[PBEsol+DMFT] Bi2CoZr3Hf3 (space group P-62m), (0001) plane strained biaxially by -0.5%: Sommerfeld constant = 17.289 mJ/(mol K²)
[PBEsol+DMFT] Nb4O5 (space group P42/nmc), (001)-oriented surface, 7.2 Å thin film: Sommerfeld constant = 3.753 mJ/(mol K²)